Computed values

## amorphous Mo72Ti16Y12
r2SCAN meta-GGA results
remark: a learned potential made the glass; some cells are partly ordered; this method failed its lab check
thermal conductivity (electronic + lattice) at 300 K: 6.34 W/(m K)
electronic thermal conductivity at 300 K: 5.68 W/(m K)
lattice thermal conductivity at 300 K: 0.66 W/(m K)

## tungsten-niobium-boron glass (70 at.% W, 12 at.% Nb and 18 at.% B)
r2SCAN meta-GGA results
remark: a learned potential made the glass; this method failed its lab check
thermal conductivity (electronic + lattice) at 300 K: 5.21 W/(m K)
electronic thermal conductivity at 300 K: 4.65 W/(m K)
lattice thermal conductivity at 300 K: 0.56 W/(m K)

## lanthanum-nickel-phosphorus glass (50 at.% La, 44 at.% Ni and 6 at.% P)
r2SCAN meta-GGA results
remark: a learned potential made the glass; this method failed its lab check
thermal conductivity (electronic + lattice) at 300 K: 3.79 W/(m K)
electronic thermal conductivity at 300 K: 3.47 W/(m K)
lattice thermal conductivity at 300 K: 0.32 W/(m K)